DFT results

crystal & symmetry & theory & result \\
\hline
Ni$_5$PdPt & Imm2, #44 & EAM (force field) & volume of the unit cell (Z = 2) 168.3 Å³; volume per atom 12.02 Å³ \\
Zn$_3$CoTe$_4$ & P$\bar{4}$2m, #111 & DFT-PBEsol & volume of the unit cell 215.1 Å³; number of atoms in the cell 8 \\
CoMgGe & P4/nmm, #129 & optPBE-vdW & volume of the unit cell (Z = 2) 93.60 Å³; volume per atom 15.60 Å³ \\
Zn$_3$AuCa$_2$ & R$\bar{3}$m, #166 & HSEsol+SOC & volume of the unit cell (hexagonal axes, Z = 3) 354.7 Å³; volume per atom 19.71 Å³ \\